Computed values

Within r2SCAN+U, RbPu2Br5 [I4/mcm] is found to have a net magnetic moment of 1.50 μB per atom.
orthorhombic BaNiCrS<sub>3</sub> [#63] was studied in r²SCAN, where its site moments (Ni) equals -0.88 μB and its site moments (Cr) equals 3.05 μB.
Ir4RhAl5 [P4/mmm] was studied in HSE (remark: doubtful: it includes the strain energy of another functional's geometry), where its formation energy equals -1.22 eV per atom.
orthorhombic Ag<sub>5</sub>BS<sub>4</sub> [#59] was studied in r²SCAN, where its interband ε2 (3 eV) equals 5.1 and its interband ε2 (5 eV) equals 7.1.
Within r²SCAN, a Ca dopant on a Zr site (Ca<sub>Zr</sub>) (6-fold site) in Zr<sub>3</sub>AlC<sub>2</sub> MAX phase (1 in every 18 substituted) is found to have a lattice constant a of 3.349 Å, a lattice constant c of 20.05 Å, a mean distance from the doped site to its 6 nearest neighbours of 2.509 Å and a change in volume per atom of 1.418 %.
Li2MnBr4 [Cmmm] was studied in EV93, where its net magnetic moment equals 0.71 μB per atom.
Within r2SCAN+rVV10, triclinic C<sub>16</sub>H<sub>12</sub>Mn<sub>3</sub>N<sub>2</sub>O<sub>16</sub> [#2] is found to have a bulk modulus of 36 GPa.
Within r2SCAN+U shifted to the HSE06 gap, triclinic Cs<sub>2</sub>V<sub>2</sub>O(PO<sub>4</sub>)<sub>2</sub> [#2] is found to have an onset of direct absorption at 1 per μm of 3.91 eV, a computed onset above band gap of 0.09 eV, a direct absorption at 589 nm of 0.00 per μm and an efficiency of an ideal solar cell 0.5 μm thick by direct absorption of 0.1 %.
MoMn3N [Pm-3m] was studied in r²SCAN, where its interband ε2 (0.5 eV) equals 89, its interband ε2 (0.75 eV) equals 65, its interband ε2 (1 eV) equals 53, its interband ε2 (1.25 eV) equals 39, its interband ε2 (1.5 eV) equals 32 and its interband ε2 (2 eV) equals 22.
Within r²SCAN, rhombohedral ordered Ba<sub>1.5</sub>Sr<sub>0.5</sub>ZnWO<sub>6</sub> [#160] is found to have a highest polar longitudinal frequency of 828 cm-1.
Within r2SCAN+rVV10, triclinic C<sub>14</sub>H<sub>16</sub> [#2] is found to have an electron density of states mass of 6.7 m_e, an effective density of conduction states at 300 K of 4.3e+20 per cm³, a distance to the next conduction band of 0.10 eV, a hole mass of 16 m_e, a hole density of states mass of 9.0 m_e and an effective density of valence states at 300 K of 6.7e+20 per cm³.
Within a dielectric-dependent hybrid with spin–orbit coupling, the junction between β-(Al<sub>0.375</sub>Ga<sub>0.625</sub>)<sub>2</sub>O<sub>3</sub> and β-Al<sub>1.25</sub>In<sub>0.25</sub>Ga<sub>0.5</sub>O<sub>3</sub>, pseudomorphic on β-Ga<sub>2</sub>O<sub>3</sub>(−201) (remark: this method failed a lab check: barrier for holes) is found to have a hole barrier from the first layer into the second of 0.0222 eV.
A self-trapped hole in Sn7GeO16 [Immm] was studied in r²SCAN, where its trapping energy equals 0.26 eV, its level above valence band equals 1.24 eV, its distortion energy equals 0.98 eV and its hopping barrier equals 0.26 eV.
Within derived from AMSET without the carriers' screening of phonons (r2SCAN's bands fitted to HSE06's, with spin-orbit coupling), and from the phonons' Boltzmann equation (r2SCAN+rVV10), monoclinic ordered CdSe<sub>1.5</sub>S<sub>0.5</sub> [#4] (temperature: 300) is found to have a peak figure of merit with holes at 600 K for the lattice scaled from 300 K of 0.8.
rhombohedral CeIn<sub>2</sub>GaI<sub>6</sub> [#146] was studied in r2SCAN+U, where its formation energy equals -0.94 eV per atom.
Within r2SCAN+U+rVV10, trigonal SnVCl<sub>6</sub> [#163] is found to have a band centre from the valence band top (filled shells, Cl 3p) of -3.52 eV.